First-principles data

C18H14N2O4S [P-1] / r2SCAN+rVV10 / E_above_hull 212 meV/atom / E_coh per atom 5.22 eV per atom / ρ_calc 1.54 g cm⁻³